Computed values

r²SCAN gives SrMgAgGe2 (I-4m2) a plasma frequency of 4.27 eV, a root-mean-square Fermi velocity of 8.39 ×10⁵ m/s, a ρ_0λ product of 23.1 ×10⁻¹⁶ Ω m², a minimum plasma frequency of 3.90 eV, a largest intraband plasma frequency of 4.44 eV and a resistivity × MFP along the best axis of 22.2 ×10⁻¹⁶ Ω m².
r²SCAN predicts that BiHfZrO6 (Cmm2) has a minimum hafnium–oxygen bond distance d_min of 2.03 Å, a minimum zirconium–oxygen bond distance d_min of 2.03 Å and a minimum bismuth–oxygen bond distance d_min of 2.12 Å.